DFT results

ζ-V<sub>2</sub>O<sub>5</sub> by derived from perturbation theory for the dielectric response (r²SCAN) => refractive index for light polarised along the slowest principal axis 2.49, max. principal BEC of V 7.15 e
monoclinic AgTaOCl<sub>4</sub> (space group C2/m) by derived from perturbation theory for the dielectric response (r²SCAN) => refractive index for light polarised along the slowest principal axis 2.14, max. principal BEC of Ta 10.15 e
NbOCl3 (space group P-421m) by derived from perturbation theory for the dielectric response (r²SCAN) => refractive index for light polarised along the slowest principal axis 2.02, max. principal BEC of Nb 7.70 e
rhombohedral KGe<sub>2</sub>SbTe<sub>4</sub> (space group R-3m) by derived from perturbation theory for the dielectric response (r²SCAN) => refractive index for light polarised along the slowest principal axis 5.43, mean Born effective charge Z* of antimony 7.25 e
orthorhombic CsCuZrSe<sub>3</sub> (space group Cmcm) by derived from perturbation theory for the dielectric response (r²SCAN) => refractive index for light polarised along the slowest principal axis 3.25, max. principal BEC of Zr 8.27 e
1T-ZrS<sub>2</sub> by derived from perturbation theory for the dielectric response (r²SCAN) => refractive index for light polarised along the slowest principal axis 3.10, max. principal BEC of Zr 6.75 e